{"formula": "Lu₆BaGe₇O₂₄", "sg": "P2₁/m", "xc": "r²SCAN shifted to the HSE06 gap", "n (E ∥ b, λ = 589 nm)": 1.80, "refractive index (589 nm, 13° from c)": 1.81, "refractive index at 589 nm for light polarized at 30° to a": 1.82}
{"formula": "Pr₅C₂Cl₉", "sg": "P1̄", "xc": "r²SCAN shifted to the HSE06 gap", "refractive index at 589 nm for light polarized at 50° to b": 2.39, "refractive index at 589 nm for light polarized at 20° to a": 2.45, "refractive index approximately perpendicular to (001) at a wavelength of 589 nm": 3.07}
{"formula": "UBa₂Cs₃Se₆", "sg": "C2/m", "xc": "r²SCAN+rVV10 shifted to the HSE06 gap", "refractive index at 589 nm normal to the ab plane": 2.31, "n (E ∥ b, λ = 589 nm)": 2.38, "refractive index n along [100] at λ = 589 nm": 2.39}
{"formula": "Ag₂BaGeSe₃S", "sg": "P1", "xc": "r²SCAN+rVV10 shifted to the HSE06 gap", "refractive index at 589 nm for light polarized at 47° to a": 2.67, "refractive index at 589 nm for light polarized at 39° to b": 2.89, "refractive index (589 nm, 44° from c)": 2.92}
{"formula": "NbAgRb₂Se₄", "sg": "Fddd", "xc": "r²SCAN+rVV10 shifted to the HSE06 gap", "refractive index n along [100] at λ = 589 nm": 2.59, "n (E ∥ b, λ = 589 nm)": 2.50, "index of refraction for c-polarized light (589 nm)": 2.44}
{"formula": "NaInZrBr6", "sg": "P-31c", "xc": "r²SCAN+rVV10 shifted to the HSE06 gap", "refractive index for 589 nm light polarised normal to the c axis": 2.29, "index of refraction for c-polarized light (589 nm)": 2.34}
{"formula": "MgFeVP₄O₁₄", "sg": "P1", "xc": "r²SCAN+U shifted to the HSE06 gap", "refractive index at 589 nm for light polarized at 57° to b": 1.66, "refractive index (589 nm, 41° from c)": 1.72, "refractive index at 589 nm for light polarized at 35° to a": 1.74}
{"formula": "VInCl₄", "sg": "C2/c", "xc": "r²SCAN+U+rVV10 shifted to the HSE06 gap", "refractive index at 589 nm for light polarized at 28° to a": 1.88, "refractive index (589 nm, 54° from c)": 2.19, "n (E ∥ b, λ = 589 nm)": 2.27}
{"formula": "BiSnSr₂P", "sg": "P2₁/m", "xc": "r²SCAN shifted to the HSE06 gap + SOC", "n (E ∥ b, λ = 589 nm)": 3.72, "refractive index at 589 nm for light polarized at 52° to a": 3.38, "refractive index (589 nm, 36° from c)": 4.39}
{"formula": "KSn₂P₃O₁₂", "sg": "R3̄c", "xc": "r²SCAN shifted to the HSE06 gap", "refractive index for 589 nm light polarised normal to the c axis": 1.61, "index of refraction for c-polarized light (589 nm)": 1.62}
{"formula": "C₂₀H₂₀N₂O₈Zn", "sg": "P1̄", "xc": "r²SCAN+rVV10 shifted to the HSE06 gap", "refractive index at 589 nm for light polarized at 31° to b": 1.66, "refractive index at 589 nm for light polarized at 11° to a": 1.87, "refractive index (589 nm, 43° from c)": 1.98}
{"formula": "AgLaBaTeS₂", "sg": "Cmcm", "xc": "r²SCAN+rVV10 shifted to the HSE06 gap", "refractive index n along [100] at λ = 589 nm": 2.74, "n (E ∥ b, λ = 589 nm)": 2.65, "index of refraction for c-polarized light (589 nm)": 2.66}
{"formula": "H₃O₉NdS₂", "sg": "P2₁/c", "xc": "r²SCAN+rVV10 shifted to the HSE06 gap", "refractive index at 589 nm for light polarized at 42° to a": 1.67, "n (E ∥ b, λ = 589 nm)": 1.68, "refractive index (589 nm, 43° from c)": 1.69}
{"formula": "NaAsF₄", "sg": "P2₁/c", "xc": "r²SCAN+rVV10 shifted to the HSE06 gap", "refractive index (589 nm, 43° from c)": 1.47, "refractive index at 589 nm for light polarized at 39° to a": 1.55, "n (E ∥ b, λ = 589 nm)": 1.55}
{"formula": "Ag2MoCl6", "sg": "P-1", "xc": "r²SCAN+U+rVV10 shifted to the HSE06 gap", "refractive index n for 589 nm light polarised nearly perpendicular to (010)": 2.01, "refractive index at 589 nm for light polarized at 41° to a": 2.10, "refractive index (589 nm, 15° from c)": 2.65}
{"formula": "NH₄AgMoS₄", "sg": "I4̄", "xc": "r²SCAN+rVV10 shifted to the HSE06 gap", "refractive index for 589 nm light polarised normal to the c axis": 3.11, "index of refraction for c-polarized light (589 nm)": 3.09}
{"formula": "In₄CaSrO₈", "sg": "R3m", "xc": "r²SCAN shifted to the HSE06 gap", "refractive index for 589 nm light polarised normal to the c axis": 2.05, "index of refraction for c-polarized light (589 nm)": 2.04}
{"formula": "Ga₃Os", "sg": "P4₂/mnm", "xc": "r²SCAN shifted to the HSE06 gap", "refractive index for 589 nm light polarised normal to the c axis": 4.25, "index of refraction for c-polarized light (589 nm)": 4.81}
{"formula": "Rh₂La₅O₁₂", "sg": "C2/m", "xc": "r²SCAN shifted to the HSE06 gap", "refractive index n for 589 nm light polarised nearly perpendicular to (010)": 1.90, "refractive index (589 nm, 4° from c)": 2.41, "refractive index n for 589 nm light polarised nearly normal to the b–c plane": 3.06}
{"formula": "Li2SrThF8", "sg": "I-4", "xc": "r²SCAN shifted to the HSE06 gap", "refractive index for 589 nm light polarised normal to the c axis": 1.47, "index of refraction for c-polarized light (589 nm)": 1.49}
{"formula": "Ho₃LaS₆", "sg": "P2₁/m", "xc": "r²SCAN shifted to the HSE06 gap", "refractive index n along [100] at λ = 589 nm": 2.63, "n (E ∥ b, λ = 589 nm)": 2.66, "refractive index at 589 nm normal to the ab plane": 2.66}
{"formula": "C₄H₈N₂O₂", "sg": "Pbca", "xc": "r²SCAN+rVV10 shifted to the HSE06 gap", "refractive index n along [100] at λ = 589 nm": 1.51, "n (E ∥ b, λ = 589 nm)": 1.78, "index of refraction for c-polarized light (589 nm)": 1.63}
{"formula": "Ga₂Si₂O₇", "sg": "P2₁/c", "xc": "r²SCAN shifted to the HSE06 gap", "refractive index n for 589 nm light polarised nearly normal to the b–c plane": 1.69, "n (E ∥ b, λ = 589 nm)": 1.71, "refractive index (589 nm, 6° from c)": 1.72}
{"formula": "AgHfO(AsO4)", "sg": "C2/c", "xc": "r²SCAN shifted to the HSE06 gap", "refractive index at 589 nm normal to the bc plane": 1.87, "n (E ∥ b, λ = 589 nm)": 1.90, "index of refraction for c-polarized light (589 nm)": 1.97}